Calculations on rhombohedral Cs4ZnSb2 (No. 166) with PBEsol+SOC yield a harmonic average of the effective mass of holes over crystal directions of 1.217 mₑ, a polycrystalline shear modulus in the Voigt-Reuss-Hill approximation of 4.63 GPa, a VRH Young's modulus of 12.20 GPa, a C11 of 18.38 GPa and a C12 of 7.79 GPa.
With r2SCAN, we obtain for orthorhombic YRh5Sn2 (No. 71) a net spin magnetic moment including spin–orbit interaction of 0.83 μB per formula unit.
Calculations on MgCr2Te4 (Fd-3m) with r²SCAN+rVV10 yield a √⟨u²⟩ per Cartesian component for Mg at 298 K of 0.110 Å, a √⟨u²⟩ per Cartesian component for Cr at 298 K of 0.094 Å and a √⟨u²⟩ per Cartesian component for Te at 298 K of 0.098 Å.
With r2SCAN, we obtain for a self-localized electron in triclinic SrSc2(SeO3)4 (No. 2) an E_trap of 1.65 eV, an energy level below the conduction band minimum of 4.19 eV, a lattice distortion energy of 2.54 eV and a hopping barrier of 1.02 eV.
With r2SCAN, we obtain for cubic SrGd2O4 (No. 227) a K/G of 2.87, a v_l of 5.06 km/s, a transverse speed of sound of 2.47 km/s, a Debye velocity of 2.77 km/s, a Debye temp. of 319 K and a lower limit of lattice thermal conductivity of 0.83 W/mK.
With r²SCAN+SOC, we obtain for monoclinic KCrP2S7 (No. 5) a MCA constant of 0.0051 MJ/m³ and a magnetic anisotropy energy (MAE) of 0.0084 meV per magnetic atom.
Calculations on orthorhombic AgCuSbO4 (No. 74) with r2SCAN (remark: without LO-TO splitting) yield a highest-frequency Γ mode without LO–TO splitting of 631 1/cm.
Calculations on triclinic Sn6Te7S2 (No. 1) with rev-vdW-DF2 yield a cell volume per atom of 29.9 Å³ per atom.
With r²SCAN+U, we obtain for the (001) facet of orthorhombic Co2(TeO3)F2 (No. 62) (top layer Te, then 2 O (out of O2F2), 2 F (out of O2F2), O and 2 Co) a calculated E_g(surface) of 3.51 eV.
With r2SCAN, we obtain for tetragonal Sr2RhPt3Sn4 (No. 115) a mean Bader charge on strontium atoms of 1.44 e, a mean Bader charge on rhodium atoms of -0.71 e, a mean Bader charge on platinum atoms of -1.35 e and a mean Bader charge on tin atoms of 0.47 e.
With r2SCAN, we obtain for GaP2O6F (C2/c) (remark: has imaginary modes) a most negative phonon frequency of -176 1/cm, a high-frequency edge of the phonon DOS of 1408 1/cm and a zone-center wavenumber ν_LO of the highest longitudinal mode of 1398 1/cm.
Calculations on rhombohedral WMo6 (No. 166) with PBEsol yield a cell volume per atom of 15.4 Å³ per atom.
Calculations on Ni2CuAl3 (P4/mmm) with r2SCAN yield an elastic tensor component C11 of 213 GPa, an elastic tensor component C12 of 140 GPa, an elastic tensor component C13 of 138 GPa, an elastic tensor component C33 of 208 GPa, an elastic tensor component C44 of 127 GPa and an elastic tensor component C66 of 130 GPa.
Calculations on the (101) surface of AgMg2GaSe4 (I-42m) (ending in half a plane of Ag over Se, from the bulk band edges) with r²SCAN+rVV10 yield a conduction band minimum below the vacuum level of 3.98 eV.
With r2SCAN, we obtain for hexagonal SmCo3B2 (No. 191) an ε_2^inter(0.5 eV) of 46, an ε_2^inter(0.75 eV) of 36, an ε_2^inter(1 eV) of 34, an ε_2^inter(1.25 eV) of 33, an ε_2^inter(1.5 eV) of 28 and an ε_2^inter(2 eV) of 22.
With r2SCAN, we obtain for ZrCuSiAs-type LaZnAsO a formation energy from the elements of -2.09 eV atom⁻¹.
With r2SCAN, we obtain for trigonal NiCu2Zn6 (No. 164) a size of the Cu NMR quadrupolar coupling C_Q of 0.367 MHz and a highest zero-field quadrupole resonance frequency of the Cu nuclei of 0.183 MHz.
With r2SCAN, we obtain for tetragonal Co2RuGa3 (No. 123) an ε′(633 nm) of -0.46 and an imaginary part of the dielectric constant at a wavelength of 633 nm of 17.
Calculations on trigonal CsTc(SO4)2 (No. 147) with r2SCAN yield a saturation magnetic polarisation J_s of 0.13 T.
With r2SCAN, we obtain for a hole trapped by its own lattice distortion in monoclinic CaGeSiO5 (No. 15) an E_trap of 0.95 eV, a height of the level above the top of the valence band of 2.26 eV, a lattice distortion energy of 1.31 eV and a hopping barrier of 0.38 eV.
With r2SCAN, we obtain for tetragonal La2Co3RuSi4 (No. 115) a mean Bader charge on lanthanum atoms of 1.54 e, a mean Bader charge on cobalt atoms of -0.50 e, a mean Bader charge on ruthenium atoms of -1.27 e and a mean Bader charge on silicon atoms of -0.08 e.
Calculations on Ta3AlC (Cmcm) with r2SCAN yield a DOS near E_F (about ±0.4 eV) of 0.355 states/eV per atom.
Calculations on monoclinic CsYMo2O8 (No. 13) with G0W0 with the Bethe-Salpeter equation (from r²SCAN) yield a calculated optical band gap (G0W0-BSE) of 4.36 eV, a lowest direct excitonic transition energy from G₀W₀ and the Bethe–Salpeter equation of 4.38 eV and a calculated E_b of the optical-gap exciton of 1.55 eV.
Calculations on monoclinic Rb2Hg2TeO6 (No. 12) with r²SCAN shifted to the HSE06 gap yield a calculated absorption onset energy minus bandgap of 0.69 eV, a direct absorption onset at α = 10 μm⁻¹ of 3.88 eV, a linear absorption coefficient (direct transitions, 589 nm) of 0.069 per μm and a theoretical maximum power conversion efficiency of a 0.5 μm thick solar cell from direct absorption of 7.9 %.